Calculated properties

Task: estimate the r2SCAN result for orthorhombic MgMn6Ge6 (space group Immm).
Answer: volume per atom 15 Å^3/atom

Task: estimate the HISS result for a (001) film of CaMgS2 (about 8 Å thick (on the ordered crystal's own axes), with Cd for the outermost Mg).
Answer: calculated min. direct gap 3.887 eV

Task: estimate the HSE06 result for monoclinic CsRbIn2Br4 (space group C2) (ordered C2 structure with 67% unlike-atom pairs).
Answer: calculated band gap Eg 2.9 eV

Task: estimate the r2SCAN result for trigonal ScAl2Ge2 (space group P-3m1).
Answer: rms group velocity of electrons at the Fermi energy 6.59 10⁵ m/s, unscreened plasma frequency along a 5.42 eV, ωp (E ∥ b) 5.42 eV and ωp (E ∥ c) 1.49 eV